Q: What does r²SCAN+rVV10 give for Bi10MnTe7 (P-3m1)?
A: The unit cell volume is 1219 Å³ and the number of atoms in the cell is 36.

Task: estimate the r²SCAN+U+rVV10 result for BiI3-type ferric chloride.
Answer: volume of the conventional unit cell (hexagonal axes) 554.2 Å³ and number of atoms in the cell 24

Q: What does MACE-MPA-0 (machine-learned potential) give for Ag2HgGeTeS3 (#8)?
A: The unit cell volume is 416.7 Å³ and the number of atoms in the cell is 16.

Task: estimate the DFT (PBEsol) result for Al3GaO6 (#7).
Answer: unit cell volume 172.5 Å³ and number of formula units Z 2

Task: estimate the DFT (PBE) result for Os4CdB4Pb (#65).
Answer: cell volume 259.4 Å³ and number of formula units Z 2

Task: estimate the hybrid DFT (HSE06) result for InAl3P2As2 (R3m).
Answer: volume of the conventional unit cell (hexagonal axes) 551.0 Å³ and number of formula units Z 3

Task: estimate the MACE-MPA-0 (machine-learned potential) result for cobalt(II) sulfide (CoS) (#194).
Answer: volume of the conventional unit cell 175.0 Å³, number of formula units Z 6 and volume per atom 14.59 Å³

Q: What does DFT (PBEsol) give for Mg2PdGa3 (#194)?
A: The unit cell volume (12 atoms) is 200.2 Å³ and the volume per atom is 16.68 Å³.

Q: What does HSEsol+SOC give for BaCaGa (#129)?
A: The unit-cell volume is 211.6 Å³ and the number of formula units Z is 2.

Q: What does PET-MAD-S 1.6 (machine-learned potential) give for Y2ScIn3Al2N8 (#6)?
A: The unit-cell volume (16 atoms) is 188.9 Å³.

Q: What does DFT (r2SCAN) give for CaLa2IrO6 (R-3)?
A: The unit cell volume (hexagonal axes) is 413.1 Å³, the number of atoms in the cell is 30 and the volume per atom is 13.77 Å³.

Q: What does DFT (r2SCAN) give for alpha-bismuth oxide (#14)?
A: The cell volume (Z = 4) is 334.0 Å³ and the volume per atom is 16.70 Å³.